Computed values

Within G0W0@r²SCAN, InMoTe3 (indium molybdenum telluride) (space group Pm, monoclinic) is found to have an electrons' onset of fast impact ionisation by G0W0 of 3.5 eV, a holes' onset of fast impact ionisation by G0W0 of 3.3 eV, a lifetime of electrons 15 eV above the conduction bottom by G0W0 of 0.49 fs and a calculated band gap by G0W0, as the ionisation rates use it of 1.19 eV.

CaGeTe2 (space group R-3m, rhombohedral) was studied in G0W0@r²SCAN, where its electrons' onset of fast impact ionisation by G0W0 equals 4.45 eV, its calculated band gap by G0W0, as the ionisation rates use it equals 2.21 eV, its holes' onset of fast impact ionisation by G0W0 equals 3.9 eV and its lifetime of electrons 15 eV above the conduction bottom by G0W0 equals 0.38 fs.